Calculated properties

Li7Pt4Bi4 in P-43m, No. 215 was studied in r2SCAN+rVV10, where its magnetic moment equals 0.00 μB per formula unit. Within HSE, Y3Fe5O12 in Ia-3d, No. 230 (remark: doubtful: the run may have ended in a false, metastable or unconverged electronic or spin state) is found to have a total magnetic moment of 17.0 μB/formula unit. Sc6Mn2Ag in Immm, No. 71 was studied in r²SCAN, where its magnetic moment per formula unit equals 3.16 μB. MgCu2VTe4 in I-42m was studied in r²SCAN (remark: another spin order may be lower), where its total magnetic moment equals 1.00 μB/formula unit. NiCu in P-6m2, No. 187 was studied in GGA-PBEsol, where its total spin moment equals 0.17 μB per formula unit. Within r2SCAN+rVV10, Cu2RuS3 in P1 is found to have a net moment of 0.00 μB/formula unit. RbCoO2 in P4/nmm, No. 129 was studied in r2SCAN+rVV10, where its total spin moment equals 0.00 μB per formula unit. Li3MnO3 in P42/mnm was studied in r²SCAN, where its magnetic moment equals 0.00 μB/formula unit. Within r²SCAN, Li2FeV3O8 in Cmc21, No. 36 (remark: another spin order may be lower) is found to have a total spin moment per formula unit of 0.99 μB. Within r2SCAN+rVV10, Sc2ClF5 in Imm2 is found to have a magnetic moment per formula unit of 0.00 μB. SrScSb in P4/nmm, No. 129 was studied in r2SCAN+rVV10, where its total magnetic moment per formula unit equals 1.73 μB. Within r2SCAN+rVV10, K2Se3 in Cmc21, No. 36 is found to have a magnetic moment of 0.00 μB/formula unit.